Calculated properties

Ge1 Pd2 Si1 (space group P2₁, #4) was studied in GGA-PBEsol, where its conventional cell volume equals 119.4 Å³, its number of formula units Z equals 2 and its volume per atom equals 14.92 Å³.
Within r²SCAN+D3(BJ)-ATM, In2 O6 Sn1 Zn1 (space group P-6m2, #187) is found to have a volume of the unit cell (Z = 1) of 126.0 Å³.
Ag1 Ga1 Sc1 (space group Cmcm, #63) was studied in GGA-PBEsol, where its conventional cell volume (12 atoms) equals 214.5 Å³ and its volume per atom equals 17.88 Å³.
Cs3NaS (space group Pm-3m) was studied in PET-MAD-S 1.6 (machine-learned potential), where its unit-cell volume equals 321.4 Å³ and its number of formula units Z equals 1.
Al1 Pt1 Se1 (space group P2₁/c, #14) was studied in r²SCAN, where its unit cell volume equals 224.6 Å³, its number of formula units Z equals 4 and its volume per atom equals 18.72 Å³.
Br6 Cs5 Tl1 (space group C2/m, #12) was studied in r²SCAN+rVV10, where its unit-cell volume (24 atoms) equals 1079 Å³ and its volume per atom equals 44.96 Å³.
Cu3 Ni1 (space group Pm-3m, #221) was studied in DFT-LDA, where its cell volume equals 42.34 Å³ and its number of atoms in the cell equals 4.
BaCa2Cu2Ga2 (space group R-3m) was studied in optPBE-vdW, where its conventional cell volume (hexagonal axes, 21 atoms) equals 566.0 Å³.